First-principles data

When cesium sodium tungsten fluoride (Cs2NaWF6) in #225 is calculated with r2SCAN-L, the unit cell volume is 681.5 Å³, the number of formula units Z is 4 and the volume per atom is 17.04 Å³.